r2SCAN run on Mg6AgAu (P-6m2) finished: mean Mg Bader volume = 8.4 Å³, mean Ag Bader volume = 52.3 Å³, mean Au Bader volume = 52.1 Å³
r2SCAN run on Na2ZnF5 (Immm) finished: local magnetic moment on Zn = 0.29 μB